Calculated properties

When Ti<sub>5</sub>NbIn<sub>6</sub> [No. 71] is calculated with r2SCAN meta-GGA, the total spin moment per formula unit is 0.00 μB.
We ran HSEsol on InGaTeO6 [P321] and found that its total magnetic moment per formula unit is 0.00 μB.
We ran rVV10 on KV<sub>4</sub>O<sub>10</sub> [No. 63] (remark: in its own antiferromagnetic order) and found that its total magnetic moment is 0.00 μB/formula unit.
We ran r²SCAN+U on Fe<sub>2</sub>GaVO<sub>6</sub> [No. 11] and found that its magnetic moment per formula unit is 2.0 μB.
We ran r²SCAN+U on MgVO2 [R-3m] and found that its total magnetic moment per formula unit is 0.00 μB.
When Fe4Co3Mn [Cmmm] is calculated with r2SCAN meta-GGA (remark: another spin order may be lower), the magnetic moment per formula unit is 19.89 μB.
When Li<sub>2</sub>CuTaO<sub>4</sub> [No. 15] is calculated with r2SCAN meta-GGA, the net moment is 0.00 μB/formula unit.
We ran r²SCAN+U on CrPaF<sub>6</sub> [No. 139] and found that its magnetic moment is 5.00 μB/formula unit.
When PbSrCrSnO<sub>6</sub> [No. 216] is calculated with GGA-PBEsol (remark: another spin order may be lower), the magnetic moment is 2.0 μB/formula unit.
We ran GGA-PBEsol on NaLiCuF6 [P-31c] (remark: another spin order may be lower) and found that its total magnetic moment is 1.00 μB per formula unit.
When SrCO3 [P63/m] is calculated with r2SCAN meta-GGA, the magnetic moment is 0.00 μB/formula unit.
We ran rev-vdW-DF2 on YInTe<sub>3</sub> [No. 36] and found that its magnetic moment is 0.00 μB/formula unit.
We ran HSE06 hybrid DFT on TiRuCoGe [No. 216] (remark: other calculations of this phase find no net moment) and found that its magnetic moment per formula unit is 1.0 μB.
When AcMnO<sub>3</sub> [No. 74] is calculated with r²SCAN+U, the magnetic moment is 4.0 μB/formula unit.
When CaYbHf2O6 [Pmn21] is calculated with r²SCANh, the magnetic moment is 0.00 μB/formula unit.
We ran r2SCAN meta-GGA on Y<sub>3</sub>IrO<sub>7</sub> [No. 11] and found that its net moment per formula unit is 0.00 μB.
When PrC₁₂Br₂ [Imma, #74] is calculated with r²SCAN+rVV10 (remark: 4f moments left out), the total magnetic moment is 0.00 μB per formula unit.
We ran r2SCAN meta-GGA on Ag<sub>3</sub>Au<sub>2</sub>In [No. 12] and found that its magnetic moment is 0.00 μB per formula unit.
We ran GGA-PBEsol on AmAs [R-3m] (remark: not the ground state) and found that its total magnetic moment per formula unit is 0.00 μB.
We ran r2SCAN meta-GGA on Ti3Ni [Pm-3n] and found that its magnetic moment is 0.00 μB per formula unit.
We ran r2SCAN meta-GGA on SrYNiSe<sub>3</sub> [No. 12] and found that its total magnetic moment is 0.00 μB/formula unit.
We ran r2SCAN meta-GGA on IrNi<sub>5</sub> [No. 189] and found that its total spin moment is 4.62 μB/formula unit.
When Rb2BaUTe4 [P2/m] is calculated with r²SCAN+rVV10, the total magnetic moment per formula unit is 0.00 μB.
When Ba<sub>2</sub>CrNbO<sub>6</sub> [No. 225] is calculated with HSE06 hybrid DFT (remark: not the ground state), the total magnetic moment per formula unit is 3.0 μB.
When MoRu<sub>2</sub>Cu [No. 63] is calculated with r2SCAN meta-GGA (remark: the magnetic order is undecided), the magnetic moment is 0.55 μB per formula unit.
When Y<sub>4</sub>PtZn<sub>3</sub> [No. 229] is calculated with r2SCAN meta-GGA, the net magnetic moment is 0.00 μB/formula unit.
When natisite-type Na<sub>2</sub>TiGeO<sub>5</sub> is calculated with r2SCAN meta-GGA, the magnetic moment is 0.00 μB per formula unit.
When Sr2FeNbO6 [Fm-3m] is calculated with HLE17 (remark: other calculations of this phase find no net moment), the magnetic moment per formula unit is 5.0 μB.
We ran GGA-PBE on Fe<sub>2</sub>CoNi [No. 10] and found that its net magnetic moment is 7.20 μB/formula unit.
When CaCoOS [No. 36] is calculated with r2SCAN meta-GGA, the total magnetic moment per formula unit is 0.00 μB.
We ran GGA-PBE on MnCoB2 [Pmn21] (remark: other calculations of this phase find no net moment) and found that its magnetic moment per formula unit is 1.95 μB.
We ran WC on CoRu [P63/mmc] (remark: other calculations of this phase find no net moment) and found that its magnetic moment per formula unit is 1.29 μB.